DFT results

Within r²SCAN, a neutral scandium monovacancy (V_Sc) in monoclinic ordered Sc0.125Al0.875N (space group No. 8) (μ_Sc at the Sc-rich limit) is found to have a unrelaxed formation energy of 9.58 eV and a change of net moment of 3 μB. A neutral gold monovacancy (V_Au) in tetragonal Y2Au2Pb (space group No. 136) (μ_Au at the Au-rich limit) was studied in r²SCAN, where its unrelaxed formation energy equals 1.79 eV. A neutral Cl vacancy in GdBi2O4Cl (space group P4/mmm) (Cl-rich) was studied in r²SCAN, where its unrelaxed formation energy equals 3.11 eV. Within r²SCAN, a neutral oxygen monovacancy (V_O) in monoclinic Y5Ge2O12 (space group No. 12) (Wyckoff position 8j (0.16, 0.26, 0.58), O-rich limit) is found to have a unrelaxed formation energy of 2.05 eV and a change of net moment of -2.2 μB.